Computed values

## InAu6La2 in P-3m1
r²SCAN results
volume-normalized absorption cross section of a small nanosphere in water (400–700 nm): 26 μm²/μm³
volume-normalized absorption cross section of a small nanosphere in water (700–1350 nm): 5.2 μm²/μm³

## Li2RbI2Br in Pnma
r2SCAN+rVV10, an upper bound results
E_nonpolar − E_polar: 0.0 meV/atom
polarization switching barrier: 0.0 meV/atom

## BiCu3O2(SeO3)2Cl in Pmmn
r2SCAN+rVV10 results
C44: 27.3 GPa
C55: 24.4 GPa
C66: 28.4 GPa

## Au2CuLa3 in Cmmm
r²SCAN results
D(EF) with spin-orbit interaction: 0.73 per eV per atom

## vertical PtSeTe/MoSeS heterostructure of monolayers
r2SCAN+rVV10 results
interlayer binding energy: 16.32 meV/Å²
d_interlayer: 3.524 Å
dipole-induced potential step at the interface: -0.174 eV

## NbTi5 in Amm2, -2% uniaxial deformation along [001]
r²SCAN results
density of states within about 0.2 eV of the Fermi energy: 1.235 states/eV per atom
strain-induced change in total energy: 2.614 meV/atom
uniaxial normal stress (compression negative): -1.719 GPa

## Cd4BeS5 in I-4, Cl on S's site, site 2c at 0 0.5 0.25, in the growth that favours it most
r2SCAN with HSE06 band edges results
E_form (EF at midgap): -0.16 eV

## CaNaP3O9 in P-1
r²SCAN results
Fröhlich coupling constant α for electrons: 2.61
electron polaron binding energy Ep: 180 meV
conduction-band polaron mass: 0.89 m₀
hole Fröhlich parameter αh: 8.47
average LO phonon energy: 67 meV

## Hf2S3 in R-3
r²SCAN results
mean net atomic charge of Hf from Bader analysis: 1.94 e
mean net atomic charge of S from Bader analysis: -1.29 e

## Zn2ZrSc in P4/mmm
GGA-PBEsol results
remark: without LO-TO splitting
maximum zone-center phonon frequency (no LO-TO splitting): 213 cm⁻¹

## Na2CdSnSe2S2 in C2
r2SCAN+rVV10 results
mean energy of the filled selenium 4p states measured from the valence band edge: -1.52 eV
S 3p PDOS per atom integrated over occupied states: 4.9
mean energy of the filled sulfur 3p states measured from the valence band edge: -1.89 eV

## rutile-type CoF2
r2SCAN+U results
NN Co–F separation: 2.02 Å

## cubic ZnAl2O4(100) on tetragonal HfO2(001)
r2SCAN+rVV10 results
minimum atom–atom distance between film and substrate: 1.82 Å

## K2SnAs2S6 in P-3
r2SCAN with spin–orbit coupling results
900 K intrinsic carrier concentration: 3.2e+16 cm⁻³

## IrBaK2O5 in Immm
r2SCAN shifted to the HSE06 gap results
computed absorption threshold measured from the band-gap energy: 0.17 eV
absorption threshold for vertical transitions at α = 10 μm⁻¹: 2.41 eV
589 nm absorption coefficient due to k-conserving transitions: 1.1 per μm
ideal solar cell efficiency η (thickness L = 0.5 μm, direct absorption): 15.6 %

## 4H-ZnS in P6_3mc, +1.6% uniaxial deformation along [0001]
HSE results
computed band gap: 3.34 eV
experiment: unstrained ZnS (4H, P63mc): band gap = 3.85 eV